{"compound": "amorphous Sn74Si10Al9W7 oxide", "method": "r²SCAN+rVV10", "remark": "a learned potential made the glass; this method failed its lab check; its conductivities tend to be low", "κAF(600 K) [W/m·K]": 0.779}
{"compound": "CaLa5Si12ON21", "space_group": "Cm", "method": "r²SCAN+U ΔSCF, scaled to measurement", "est. first 4f-to-5d transition energy of Ce(III) in absorption [eV]": 2.77}